compound, space group, theory, result
InAsSe, #55, HSE, cell volume V (24 atoms) 709.7 Å³
Cd3Zn2Se5, #8, HISS, volume of the unit cell 520.2 Å³; number of formula units Z 2
TiNbO4, R-3m, SevenNet-0 (machine-learned potential), volume of the unit cell (hexagonal axes) 179.5 Å³; number of formula units Z 3
Mg4Zn3O7, R3m, MACE-MPA-0 (machine-learned potential), "volume of the unit cell (hexagonal axes, 42 atoms) 414.9 Å³"